When cubic ScAl3(111)/trigonal GeO2(10-10) is calculated with r2SCAN+rVV10 with HSE06 band edges (remark: this method failed a lab check: a barrier's change between two metals on one substrate), the electron Schottky barrier is 0.461 eV and the hole Schottky barrier is 4.97 eV.
We ran r2SCAN+rVV10 with HSE06 band edges on rutile-type RuO2(100)/cubic SiGe(110) (remark: this method failed a lab check: a barrier's change between two metals on one substrate) and found that its electron Schottky barrier is 0.88 eV and its hole Schottky barrier is 0.12 eV.